At the r2SCAN level, the lithium calcium aluminum germanide Li$_2$CaAl$_2$Ge$_2$ [#166] shows an imaginary part of the dielectric constant due to interband transitions at 0.5 eV of 1.0, an imaginary part of the dielectric constant due to interband transitions at 0.75 eV of 0.68, an imaginary part of the dielectric constant due to interband transitions at 1 eV of 7.0, an imaginary part of the dielectric constant due to interband transitions at 1.25 eV of 11, an imaginary part of the dielectric constant due to interband transitions at 1.5 eV of 12 and an imaginary part of the dielectric constant due to interband transitions at 2 eV of 16.

According to r2SCAN, ZnAl$_2$B$_2$ON$_4$ [#4] has a ΔE$_f$ of -1.4 eV per atom.